Simulation summary

DFT (PBEsol) gives monoclinic BaGe$_7$N$_{10}$ in Pc a calculated E$_g$ (direct) of 2.46 eV.
HSE06 hybrid DFT gives rhombohedral SrSnTc$_2$O$_6$ in R3 a calculated E$_g$ (direct) of 2.48 eV, a ρ of 6.65 g/cm³ and a signed distance to the hull of all other phases (positive above) of 116 meV per atom.